With r²SCAN, we obtain for NbIrGa (P-62m) a ⟨V_Bader⟩(Nb) of 13.3 Å3, a ⟨V_Bader⟩(Ir) of 19.9 Å3 and a ⟨V_Bader⟩(Ga) of 13.2 Å3.
Calculations on orthorhombic SrZrBi3 (#57) with r2SCAN+rVV10 yield a ⟨V_Bader⟩(Sr) of 21.1 Å3, a ⟨V_Bader⟩(Zr) of 17.3 Å3 and a ⟨V_Bader⟩(Bi) of 39.8 Å3.
Calculations on tetragonal Y2PSe (#141) with r²SCAN yield a ⟨V_Bader⟩(Y) of 15.5 Å3, a ⟨V_Bader⟩(P) of 31.4 Å3 and a ⟨V_Bader⟩(Se) of 31.1 Å3.
Calculations on tetragonal La2OsAgC (#123) with r²SCAN yield a ⟨V_Bader⟩(La) of 22.3 Å3, a ⟨V_Bader⟩(Os) of 26.6 Å3, a ⟨V_Bader⟩(Ag) of 28.8 Å3 and a ⟨V_Bader⟩(C) of 12.3 Å3.
With r2SCAN+rVV10, we obtain for monoclinic C22H12Cl2 (#14) a ⟨V_Bader⟩(C) of 10.2 Å3, a ⟨V_Bader⟩(H) of 6.8 Å3 and a ⟨V_Bader⟩(Cl) of 29.2 Å3.
With r²SCAN, we obtain for RhIrZn4Si2 (P-6m2) a ⟨V_Bader⟩(Rh) of 19.1 Å3, a ⟨V_Bader⟩(Ir) of 23.0 Å3, a ⟨V_Bader⟩(Zn) of 12.5 Å3 and a ⟨V_Bader⟩(Si) of 12.2 Å3.
Calculations on cubic UIrPt4 (#216) with r²SCAN yield a ⟨V_Bader⟩(U) of 17.6 Å3, a ⟨V_Bader⟩(Ir) of 19.5 Å3 and a ⟨V_Bader⟩(Pt) of 16.5 Å3.
Calculations on orthorhombic Ba2CuGe2Si (#69) with r²SCAN yield a ⟨V_Bader⟩(Ba) of 28.0 Å3, a ⟨V_Bader⟩(Cu) of 20.3 Å3, a ⟨V_Bader⟩(Ge) of 27.5 Å3 and a ⟨V_Bader⟩(Si) of 25.8 Å3.
With r²SCAN, we obtain for BaPd2PtAs2 (I4/mmm) a ⟨V_Bader⟩(Ba) of 27.7 Å3, a ⟨V_Bader⟩(Pd) of 21.5 Å3, a ⟨V_Bader⟩(Pt) of 29.9 Å3 and a ⟨V_Bader⟩(As) of 19.6 Å3.
With r²SCAN, we obtain for orthorhombic Ba4PdAu3 (#25) a ⟨V_Bader⟩(Ba) of 29.9 Å3, a ⟨V_Bader⟩(Pd) of 34.1 Å3 and a ⟨V_Bader⟩(Au) of 36.6 Å3.
With r2SCAN+rVV10, we obtain for monoclinic TlAgCd2Cl8 (#10) a ⟨V_Bader⟩(Tl) of 18.0 Å3, a ⟨V_Bader⟩(Ag) of 18.9 Å3, a ⟨V_Bader⟩(Cd) of 16.0 Å3 and a ⟨V_Bader⟩(Cl) of 28.6 Å3.
With r²SCAN, we obtain for Ni3Si (P63/mmc) a ⟨V_Bader⟩(Ni) of 10.3 Å3 and a ⟨V_Bader⟩(Si) of 10.7 Å3.
With r²SCAN, we obtain for monoclinic Ta3Mo5 (#10) a ⟨V_Bader⟩(Ta) of 15.5 Å3 and a ⟨V_Bader⟩(Mo) of 17.0 Å3.
Calculations on monoclinic LaAu2(SO4)4 (#12) with r²SCAN yield a ⟨V_Bader⟩(La) of 18.6 Å3, a ⟨V_Bader⟩(Au) of 20.6 Å3, a ⟨V_Bader⟩(S) of 3.5 Å3 and a ⟨V_Bader⟩(O) of 15.1 Å3.
Calculations on orthorhombic Al10Ge2O19 (#36) with r²SCAN yield a ⟨V_Bader⟩(Al) of 3.4 Å3, a ⟨V_Bader⟩(Ge) of 7.3 Å3 and a ⟨V_Bader⟩(O) of 15.2 Å3.
With r²SCAN, we obtain for triclinic Cu13Au2 (#2) a ⟨V_Bader⟩(Cu) of 11.5 Å3 and a ⟨V_Bader⟩(Au) of 17.6 Å3.
Calculations on orthorhombic Rh6SiB2 (#71) with r²SCAN yield a ⟨V_Bader⟩(Rh) of 14.0 Å3, a ⟨V_Bader⟩(Si) of 9.5 Å3 and a ⟨V_Bader⟩(B) of 6.4 Å3.
With r²SCAN, we obtain for tetragonal ScNi4P3 (#123) a ⟨V_Bader⟩(Sc) of 10.4 Å3, a ⟨V_Bader⟩(Ni) of 11.0 Å3 and a ⟨V_Bader⟩(P) of 15.0 Å3.
Calculations on trigonal Li3TmAs2 (#164) with r²SCAN yield a ⟨V_Bader⟩(Li) of 3.5 Å3, a ⟨V_Bader⟩(Tm) of 16.1 Å3 and a ⟨V_Bader⟩(As) of 37.6 Å3.
With r²SCAN, we obtain for monoclinic MoO2(TeO3) (#9) a ⟨V_Bader⟩(Mo) of 8.9 Å3, a ⟨V_Bader⟩(Te) of 16.8 Å3 and a ⟨V_Bader⟩(O) of 15.0 Å3.
With r²SCAN, we obtain for orthorhombic ordered W0.8125Mo0.1875 (#38) a ⟨V_Bader⟩(W) of 16.1 Å3 and a ⟨V_Bader⟩(Mo) of 14.9 Å3.
Calculations on rhombohedral BaIrO3 (#166) with r²SCAN yield a ⟨V_Bader⟩(Ba) of 22.3 Å3, a ⟨V_Bader⟩(Ir) of 11.6 Å3 and a ⟨V_Bader⟩(O) of 12.1 Å3.
Calculations on rhombohedral SrPtF6 (#148) with r²SCAN yield a ⟨V_Bader⟩(Sr) of 17.8 Å3, a ⟨V_Bader⟩(Pt) of 12.2 Å3 and a ⟨V_Bader⟩(F) of 15.8 Å3.
Calculations on monoclinic MoRhPt3 (#8) with r²SCAN yield a ⟨V_Bader⟩(Mo) of 12.2 Å3, a ⟨V_Bader⟩(Rh) of 14.1 Å3 and a ⟨V_Bader⟩(Pt) of 16.2 Å3.